| Compound | Space group | Case | measured | Theory | Remark | Result |
|---|---|---|---|---|---|---|
| Cu3Mo2O8(OH)2 | P-1 | - | Cu3Mo2O8(OH)2 (lindgrenite, P21/c): density 4.26 g/cm³ | r2SCAN | - | distance to the convex hull 0.0 meV per atom; cohesion energy 4.74 eV atom⁻¹; density ρ 4.36 g cm⁻³ |
| Y2ZrB6 | P6/mmm | - | - | r2SCAN | - | square root of the Fermi-surface average of v_F² 6.39 10⁵ m/s; ħω_p,a 5.04 eV; unscreened plasma frequency along b 5.04 eV; c-axis plasma energy ħω_p 4.61 eV |
| BaPt4Ge12 | Im-3 | (110) surface, ending in 2 Ge over Pt2Ge2 and, on the other side, ending in Ge over 2 Ge | - | r2SCAN | - | average surface formation energy 0.96 J m-2; mean surface stress (fxx + fyy)/2 (tension positive) -0.5 N/m |
| tetragonal ZnSiAs2 (110)/tetragonal InGaP2 (112) [zincblende (110)] interface, coincidence cell 3 | - | - | - | r²SCAN+rVV10 | - | W_sep 1.80 J m-2; minimum distance across the interface 2.28 Å; interface dipole 0.13 eV |
| Tl2CuCrBr6 | Fm-3m | - | - | HSE06 | - | calculated band gap 1.6 eV |
| Sc4RhZn2Ga | R-3m | - | - | r2SCAN | - | average Bader charge of Sc 1.48 e; average Bader charge of Rh -2.17 e; average Bader charge of Zn -1.09 e; average Bader charge of Ga -1.58 e |
| Mg2Lu2O5 | P6_3/mmc | - | - | PBEsol | - | hole eff. mass (directional harmonic avg.) 1.493 m₀; Hill-averaged shear modulus GH 53.49 GPa; Young's modulus (Voigt–Reuss–Hill average) 141.5 GPa; elastic constant C11 226.8 GPa; elastic constant C12 140.2 GPa |
| CdAlSbSe | R3m | osmium-on-cadmium substitution | - | the study of a defect in HSE06 (with r²SCAN's lattice and size correction) | - | HSE06 donor ionization energy 0.72 eV; defect acceptor ionization energy EA − EV calculated with HSE06 1.05 eV; HSE06-calculated depth ΔE of the deepest defect level from the closer of Ec and Ev 0.56 eV |
| Ag2PdF3Br | Amm2 | - | - | r2SCAN | doubtful | hole eff. mass (directional harmonic avg.) 1.577 m₀ |
| rhombohedral elemental bismuth | - | hole transport | - | r²SCAN + SOC | The undoped crystal's own electrons and holes change the coefficient by 10 μV/K or more up to 10¹⁹ per cm³ at 300 K, up to 10²⁰ at 600 K and up to 10²⁰ at 900 K, and the second set's often at heavier doping and lower temperature too. Those values, of which some even have their sign reversed, hang on the overlap, and on giving electrons and holes the same relaxation time. r2SCAN can close a real gap. HSE06 gives these bands no gap | Seebeck coefficient α for a doping density of 1e+18/cm³ at 900 K -10 μV/K; Seebeck coefficient α for a doping density of 1e+19/cm³ at 900 K 1 μV/K; Seebeck coefficient α for a doping density of 1e+20/cm³ at 900 K 109 μV/K; Seebeck coefficient α for a doping density of 1e+21/cm³ at 900 K 148 μV/K |
| calcium dihydride (CaH2) | P4_2/mnm | - | - | LDA | - | E − E(P63/mmc) 142.0 meV per atom; median optical excitation energy 5.878 eV |
| CuRuO3F | P-1 | - | - | r2SCAN | - | second-order elastic constant C11 253 GPa; second-order elastic constant C12 64.2 GPa; second-order elastic constant C13 66.2 GPa; second-order elastic constant C22 198 GPa; second-order elastic constant C23 61.5 GPa; second-order elastic constant C33 230 GPa |